Simulation summary

- Mg3WP3 in Cmcm: DFT (PBEsol) (remark: without LO-TO splitting) highest phonon wavenumber at q = 0 (without LO–TO splitting) 407 cm^-1
- HoOCl in P4/nmm: DFT (r2SCAN) (remark: without LO-TO splitting) highest phonon wavenumber at q = 0 (without LO–TO splitting) 543 cm^-1
- orthorhombic Au1 La1 O3 in Pbcm: DFT (r2SCAN) (remark: without LO-TO splitting) highest phonon wavenumber at q = 0 (without LO–TO splitting) 664 cm^-1
- triclinic C₆H₂₈N₆S₆Si₂ in P-1: MACE-MPA-0 (machine-learned potential) (remark: without LO-TO splitting) highest phonon wavenumber at q = 0 (without LO–TO splitting) 3252 cm^-1
- orthorhombic Fe1 Ge1 Li2 Se4 in Pmn2₁: PET-OMat-S (machine-learned potential) (remark: without LO-TO splitting) highest phonon wavenumber at q = 0 (without LO–TO splitting) 335 cm^-1
- monoclinic Ca1 P4 in P2₁/c: DFT (r2SCAN) (remark: without LO-TO splitting) highest phonon wavenumber at q = 0 (without LO–TO splitting) 485 cm^-1
- cubic Na1 Sb1 Zn1 in F-43m: MACE-MPA-0 (machine-learned potential) (remark: without LO-TO splitting) highest phonon wavenumber at q = 0 (without LO–TO splitting) 203 cm^-1
- tetragonal F1 Hg1 in I4/mmm: HSE06+D3 (remark: without LO-TO splitting) highest phonon wavenumber at q = 0 (without LO–TO splitting) 360 cm^-1